First-principles data

We ran r²SCAN+rVV10 on LaZrNi2Ge2 (space group P-3m1) and found that its volume of the conventional unit cell is 109.1 Å³ and its number of formula units Z is 1.
When PdMoO4 (space group C2/c) is calculated with r²SCAN+U, the conventional cell volume is 388.8 Å³ and the number of atoms in the cell is 24.
We ran r²SCAN on TaVCN (space group P3m1) and found that its volume of the conventional unit cell is 40.35 Å³, its number of atoms in the cell is 4 and its volume per atom is 10.09 Å³.
We ran r²SCAN on TlSe-type InGaTe2 and found that its unit-cell volume is 494.9 Å³ and its number of formula units Z is 4.
We ran HSE06 on B2AsP (space group I-42d) and found that its cell volume (16 atoms) is 200.3 Å³.
When CaIn4Zn2 (space group I4/mmm) is calculated with N12, the unit cell volume (Z = 2) is 319.9 Å³.
We ran LDA on B2NAs (space group P-6m2) and found that its volume of the conventional unit cell (4 atoms) is 51.14 Å³.
When Sc2RuIn (space group P4/mmm) is calculated with PET-OMAD-S (machine-learned potential), the unit cell volume (Z = 1) is 74.78 Å³.
When rhabdophane-type lanthanum phosphate is calculated with r²SCAN+rVV10, the cell volume V (18 atoms) is 290.7 Å³ and the volume per atom is 16.15 Å³.
When Al3Ga (space group Pm-3m) is calculated with vdW-DF3-opt1, the cell volume V is 66.55 Å³ and the number of formula units Z is 1.
When Cu2InAlS4 (space group I-42m) is calculated with HISS, the unit-cell volume is 316.5 Å³, the number of atoms in the cell is 16 and the volume per atom is 19.78 Å³.
We ran r²SCAN-L on BaSr (space group Fd-3m) and found that its volume of the unit cell is 937.5 Å³, its number of formula units Z is 8 and its volume per atom is 58.60 Å³.